Calculations on orthorhombic GaGd<sub>3</sub>O<sub>6</sub> in Cmc2<sub>1</sub> with DFT (r2SCAN) yield a minimum optical phonon frequency at q = 0 of 71 cm⁻¹.
With r2SCAN+rVV10, we obtain for rhombohedral Pt<sub>3</sub>S<sub>2</sub> in R-3m a minimum optical phonon frequency at q = 0 of -48 cm⁻¹ and a highest Γ-point phonon frequency without LO–TO splitting of 409 cm⁻¹.
Calculations on AlB2-type scandium diboride with DFT (r2SCAN) yield a minimum optical phonon frequency at q = 0 of 419 cm⁻¹ and a highest Γ-point phonon frequency without LO–TO splitting of 759 cm⁻¹.